Computed values

DFT-r2SCAN run on B6 Co14 Fe3 Ni6 (0001) (R3̄m, No. 166) (remark: on (0001), O next to Co and Ni, H to Co, Fe and Ni) finished: r2SCAN energy of H₂O fragments coadsorbed on neighboring sites = -1.19 eV